a-Si0.5La0.21B0.19P0.1O1.85
functional: r2SCAN+rVV10
remark: a learned potential made the glass
longitudinal speed of sound: 4.42 km/s
transverse speed of sound: 2.53 km/s

spinel MnCr2S4
functional: r2SCAN+D4
longitudinal speed of sound: 6.11 km/s
transverse speed of sound: 3.13 km/s
Debye temperature: 395 K